Within r2SCAN+rVV10, 2H-VS2 (P63/mmc) (remark: other calculations of this phase find no net moment) is found to have a total spin moment per formula unit of 0.98 μB. Within r2SCAN+U, BaV(PO4)2 (C2/m) is found to have a total spin moment per formula unit of 0.00 μB.